AgAsSr in P63/mmc, No. 194 by DFT (r2SCAN) -> volume of the unit cell 149.4 Å³, number of atoms in the cell 6
AlN3Y2 in C2/m, No. 12 by PET-OMAD-S (machine-learned potential) -> conventional cell volume (Z = 4) 305.4 Å³, volume per atom 12.72 Å³
HfMo5 in Cmmm, No. 65 by HSEsol+SOC -> cell volume 190.1 Å³, number of formula units Z 2
A15 Nb3Al in Pm-3n by DFT (LDA) -> unit-cell volume (8 atoms) 132.6 Å³, volume per atom 16.58 Å³
C12H4Cl4S4 in P21/c, No. 14 by HSE06+D3(BJ) -> cell volume V (Z = 2) 705.1 Å³
AgMnSe2 in R3m, No. 160 by DFT (r2SCAN) -> cell volume (hexagonal axes, 12 atoms) 262.1 Å³
CN3TaZr3 in Pm-3m, No. 221 by DFT (r2SCAN) -> unit-cell volume (8 atoms) 95.12 Å³
MgP2Sr2 in Cmc21, No. 36 by LAK -> cell volume (Z = 4) 544.2 Å³